Experiment gives MnS (alabandite, Fm-3m) a refractive index of 2.7 (at 671 nm). Experiment gives MnS (α, Fm-3m) an electronic permittivity of 6.2.
Q: What does HSE06 give for β-MnS (F-43m)?
A: The electronic dielectric constant is 5.08, the optical index n is 2.25, the optical birefringence is 0.000, the reflectance R (hν < E_g) is 0.148 and the high-frequency polarizability α_∞ is 5.85 Å³ per formula unit.

Q: What does HSE06 give for C18H20CuN4O6 (P-1, #2)?
A: The electronic dielectric constant is 2.81, the optical index n is 1.68, the optical birefringence is 0.366, the reflectance R (hν < E_g) is 0.064 and the high-frequency polarizability α_∞ is 40.8 Å³ per formula unit.

Q: What does HSE06 give for mercury(I) perrhenate (HgReO4) (P21/c, #14)?
A: The electronic dielectric constant is 3.83, the optical index n is 1.96, the optical birefringence is 0.141, the reflectance R (hν < E_g) is 0.105 and the high-frequency polarizability α_∞ is 11.4 Å³ per formula unit.

Task: estimate the HSE06 result for Sc2CrTeO8 (Cmmm, #65).
Answer: electronic dielectric constant 4.85, optical index n 2.20, optical birefringence 0.458, reflectance R (hν < E_g) 0.141 and high-frequency polarizability α_∞ 18.1 Å³ per formula unit

Q: What does HSE06 give for LiErW2O8 (P2/c, #13)?
A: The electronic dielectric constant is 3.89, the optical index n is 1.97, the optical birefringence is 0.077, the reflectance R (hν < E_g) is 0.107 and the high-frequency polarizability α_∞ is 16.8 Å³ per formula unit.

Q: What does HSE06 give for C6H12MnN8O4 (P-1, #2)?
A: The electronic dielectric constant is 3.05, the optical index n is 1.75, the optical birefringence is 0.355, the reflectance R (hν < E_g) is 0.074 and the high-frequency polarizability α_∞ is 28.7 Å³ per formula unit.

Task: estimate the HSE06 result for Ba3CrO5 (I4/mcm, #140).
Answer: electronic dielectric constant 3.87, optical index n 1.97, optical birefringence 0.050, reflectance R (hν < E_g) 0.106 and high-frequency polarizability α_∞ 18.1 Å³ per formula unit

Q: What does r2SCAN give for AuGaS2 (Cc, #9)?
A: The electronic dielectric constant is 6.87, the ionic part of the relative permittivity is 2.48, the optical index n is 2.62, the optical birefringence is 0.189, the reflectance R (hν < E_g) is 0.200 and the high-frequency polarizability α_∞ is 13.9 Å³ per formula unit.

Task: estimate the r2SCAN result for double perovskite Ba2YSbO6.
Answer: electronic dielectric constant 3.95, ionic part of the relative permittivity 17.8, optical index n 1.99, optical birefringence 0.000, reflectance R (hν < E_g) 0.109 and high-frequency polarizability α_∞ 17.8 Å³ per formula unit

Q: What does r2SCAN give for GaAsO4 (C2221)?
A: The electronic dielectric constant is 2.75, the ionic part of the relative permittivity is 2.55, the optical index n is 1.66, the optical birefringence is 0.006, the reflectance R (hν < E_g) is 0.061 and the high-frequency polarizability α_∞ is 7.82 Å³ per formula unit.

Task: estimate the r2SCAN result for Mg2AlSbO6 (R3, #146).
Answer: electronic dielectric constant 3.38, ionic part of the relative permittivity 6.95, optical index n 1.84, optical birefringence 0.000, reflectance R (hν < E_g) 0.087 and high-frequency polarizability α_∞ 10.6 Å³ per formula unit

Q: What does HSE06 give for barium nonahydridorhenate (BaReH9) (P63/mmc, #194)?
A: The electronic dielectric constant is 3.53, the optical index n is 1.88, the optical birefringence is 0.060, the reflectance R (hν < E_g) is 0.093 and the high-frequency polarizability α_∞ is 12.4 Å³ per formula unit.

Experimentally, Nb2O5 (B, C2/c) has a refractive index of 2.64 (at 632.8 nm).
Task: estimate the r2SCAN result for niobium(V) oxide (Nb2O5) (P212121, #19).
Answer: electronic dielectric constant 4.55, ionic part of the relative permittivity 20.7, optical index n 2.13, optical birefringence 0.131, reflectance R (hν < E_g) 0.131 and high-frequency polarizability α_∞ 13.2 Å³ per formula unit

Task: estimate the r2SCAN result for RbNd2CuS4 (Cmcm, #63).
Answer: electronic dielectric constant 5.89, ionic part of the relative permittivity 8.25, optical index n 2.43, optical birefringence 0.248, reflectance R (hν < E_g) 0.173 and high-frequency polarizability α_∞ 30.0 Å³ per formula unit

Task: estimate the HSE06 result for VB2O4 (C2/c).
Answer: electronic dielectric constant 3.55, optical index n 1.88, optical birefringence 0.125, reflectance R (hν < E_g) 0.094 and high-frequency polarizability α_∞ 6.16 Å³ per formula unit

Task: estimate the HSE06 result for MgSc2SnO6 (R3, #146).
Answer: electronic dielectric constant 3.76, optical index n 1.94, optical birefringence 0.048, reflectance R (hν < E_g) 0.102 and high-frequency polarizability α_∞ 13.1 Å³ per formula unit

Task: estimate the HSE06 result for lanthanum dicyanamide (LaC6N9) (Cmcm, #63).
Answer: electronic dielectric constant 2.88, optical index n 1.70, optical birefringence 0.481, reflectance R (hν < E_g) 0.067 and high-frequency polarizability α_∞ 22.2 Å³ per formula unit

Q: What does HSE06 give for ν-dysprosium borate (P-1, #2)?
A: The electronic dielectric constant is 3.26, the optical index n is 1.81, the optical birefringence is 0.113, the reflectance R (hν < E_g) is 0.082 and the high-frequency polarizability α_∞ is 5.66 Å³ per formula unit.

Q: What does HSE06 give for NaP5 (Pnma, #62)?
A: The electronic dielectric constant is 8.07, the optical index n is 2.84, the optical birefringence is 0.350, the reflectance R (hν < E_g) is 0.230 and the high-frequency polarizability α_∞ is 21.2 Å³ per formula unit.

Task: estimate the HSE06 result for Mg2TaN3 (C2/c, #15).
Answer: electronic dielectric constant 5.29, optical index n 2.30, optical birefringence 0.313, reflectance R (hν < E_g) 0.155 and high-frequency polarizability α_∞ 10.3 Å³ per formula unit

Task: estimate the HSE06 result for Sr2SnSe3F2 (Pnma, #62).
Answer: electronic dielectric constant 4.71, optical index n 2.17, optical birefringence 0.147, reflectance R (hν < E_g) 0.136 and high-frequency polarizability α_∞ 24.3 Å³ per formula unit

Q: What does r2SCAN give for potassium oxalate (K2C2O4) (Pbam, #55)?
A: The electronic dielectric constant is 2.33, the ionic part of the relative permittivity is 3.26, the optical index n is 1.53, the optical birefringence is 0.169, the reflectance R (hν < E_g) is 0.043 and the high-frequency polarizability α_∞ is 8.32 Å³ per formula unit.

Q: What does HSE06 give for Ca3P2S8 (P-3m1, #164)?
A: The electronic dielectric constant is 4.90, the optical index n is 2.21, the optical birefringence is 0.019, the reflectance R (hν < E_g) is 0.143 and the high-frequency polarizability α_∞ is 39.2 Å³ per formula unit.

Task: estimate the r2SCAN result for NaTlF4 (P3121, #152).
Answer: electronic dielectric constant 2.62, ionic part of the relative permittivity 6.16, optical index n 1.62, optical birefringence 0.008, reflectance R (hν < E_g) 0.056 and high-frequency polarizability α_∞ 6.64 Å³ per formula unit